Computed values

formula, symmetry, system, measured, theory, remark, result
K3PaU2As6, No. 12, -, -, r²SCAN+rVV10, -, mean atomic volume 29.3 Å³ per atom
MoMnCo21B6, No. 216, -, -, r²SCAN, -, magnetic moment on the molybdenum atom -0.06 μ_B; magnetic moment on the manganese atom 3.51 μ_B; magnetic moment on the boron atom -0.09 μ_B
Ag2AsHSe4, No. 1, -, -, r²SCAN, -, energy spacing of the two uppermost valence bands 0.41 eV
BaAgPuS3, No. 63, -, -, r²SCAN+rVV10, -, magnetic moment on the plutonium atom 4.75 μ_B
Hf2TaIr, No. 123, -, -, r²SCAN, -, N(E_F) including spin-orbit coupling 0.78 per eV per atom; atomization energy per atom with SOC 6.99 eV/atom
Fe2F5·2H2O, No. 15, -, Fe2F5(H2O)2 (Imma): saturation moment per atom 0.0923 μB, r²SCAN+U, -, net magnetization 0.00 Bohr magnetons per atom
SrCuSF, No. 129, vanadium substitutional on Cu, -, r²SCAN with HSE06 band edges, further charges may be stable, number of unpaired electrons in the +2 charge state 2; number of unpaired electrons in the +1 charge state 3; number of unpaired electrons in the 0 charge state 4; number of unpaired electrons in the -1 charge state 5
Zr2Se, No. 58, T = 300 K, -, r²SCAN, "metallic, and in good metals electrons carry most of the heat; the lattice part leaves out scattering by electrons, so may be too high", lattice thermal conductivity 5.8 W m-1 K-1; lattice contribution to thermal conductivity in the isotopically pure limit 6.1 W m-1 K-1; κ_ph with boundary scattering for 100 nm grains 4.0 W m-1 K-1; lattice thermal diffusivity α_L 3.0 mm²/s; C_V 1.93 MJ/(m³ K); C_v-weighted anharmonic phonon linewidth as % of frequency 0.48
ZnCoCr4O8, No. 216, -, -, r²SCAN+U and HSE06, -, static dielectric constant κ 9.3
Ca2BiIrO6, R-3, -, -, r²SCAN shifted to the HSE06 gap, -, calculated onset–gap separation (E_onset − E_gap) 0.13 eV; direct absorption edge (α = 10 μm⁻¹) 1.33 eV; α_dir(589 nm) 59 per μm; theoretical maximum power conversion efficiency of a 0.5 μm thick solar cell from direct absorption 29.1 %
HgCrPuO6, C2/c, -, -, r²SCAN+U, -, E_hull 200 meV/atom; mass per unit volume 7.87 g/cm^3
K5Te3, No. 87, -, -, r²SCAN + SOC, -, valence-band spin splitting 0.00 meV; spin-splitting parameter α of the valence band 0.00 eV Å; CB spin splitting 0.00 meV; k-linear conduction-band spin-splitting coefficient 0.00 eV Å